Computed values

crystal	symmetry	functional	cohesive energy E_coh from diffusion quantum Monte Carlo [eV atom⁻¹]
rhombohedral aluminum carbide	R3̄m	diffusion Monte Carlo on cohesion (with LDA's fixed nodes)	5.51